Computed values

When IrRuSr8O12 [R-3, rhombohedral] is calculated with DFT-PBEsol (remark: another spin order may be lower), the magnetic moment per formula unit is 2.99 μB.
We ran DFT-PBEsol on ZnCrTe2 [R-3m, rhombohedral] (remark: not the ground state) and found that its net magnetic moment is 3.38 μB per formula unit.
We ran DFT-HSE06 on Ca3SnF2 [Cmcm] and found that its magnetic moment per formula unit is 0.00 μB.
We ran r2SCAN+rVV10 on MnLaC [P4/nmm, tetragonal] (remark: the magnetic order is undecided) and found that its net moment per formula unit is 1.73 μB.
We ran B3LYP on GaBi15La16O48 [R3, rhombohedral] and found that its magnetic moment per formula unit is 0.00 μB.
We ran r2SCAN+rVV10 on MnLi2Br6 [R-3, rhombohedral] and found that its magnetic moment is 3.00 μB per formula unit.
We ran PBE+D3(BJ) on VLiNCl [P-6m2, hexagonal] and found that its total magnetic moment is 0.39 μB per formula unit.
When K2Mn2FeS4 [Ibam] is calculated with r2SCAN+rVV10, the net magnetic moment is 0.00 μB per formula unit.